Computed values

At the DFT-PBE level, orthorhombic Ca2Fe2O5 (Ima2) shows a cell volume (Z = 4) of 452.5 Å³. According to DFT-r2SCAN, orthorhombic ordered Rb0.75K0.25NbN2 (P212121) has a volume of the conventional unit cell (64 atoms) of 1217 Å³ and a volume per atom of 19.02 Å³.